{"formula": "NbTaSrBa₃O₉", "sg": "P3m1", "xc": "r²SCAN", "harmonic mean of the directional hole effective masses [m_e]": 1.863, "highest zone-center phonon frequency of the computed cell [1/cm]": 834.9}
{"formula": "InSeO3F", "sg": "P21/m", "xc": "N12", "harmonic mean of the directional hole effective masses [m_e]": 1.643}
{"formula": "BiSc₃Se₄Cl₄", "sg": "Cm", "xc": "r2SCAN+D3(BJ)-ATM", "harmonic mean of the directional hole effective masses [m_e]": 2.206, "mixing enthalpy with respect to P63mc BiSeCl and P63mc ScSeCl [meV atom⁻¹]": 0.497}
{"formula": "HgCl₂", "sg": "Cmc2₁", "xc": "r2SCAN+D3(BJ)", "remark": "doubtful", "harmonic mean of the directional hole effective masses [m_e]": 2.909}
{"formula": "Mg₄Ge₃Se₅Te₂", "sg": "R3m", "case": "-3% (0001) biaxial strain", "xc": "mBEEF", "harmonic mean of the directional hole effective masses [m_e]": 1.327}
{"formula": "Zn₆SSe₂Te₃", "sg": "Pmm2", "xc": "LDA", "harmonic mean of the directional hole effective masses [m_e]": 0.205}
{"formula": "KBaSF", "sg": "P4/nmm", "xc": "r2SCAN+D4", "harmonic mean of the directional hole effective masses [m_e]": 1.733}
{"formula": "Zr₃Pb₄O₁₀", "sg": "I4/mmm", "xc": "r2SCAN+rVV10", "harmonic mean of the directional hole effective masses [m_e]": 0.614}